| Formula | Symmetry | Functional | Energy above hull [meV/atom] | Cohesive energy [eV/atom] | States at Fermi level [per eV per atom] | Unenhanced Sommerfeld coefficient [mJ/(mol K²)] | Density [g/cm³] |
|---|---|---|---|---|---|---|---|
| Sc5Zr5Ge6 | Amm2 | r2SCAN | 14 | 5.37 | 0.39 | 14.6 | 5.88 |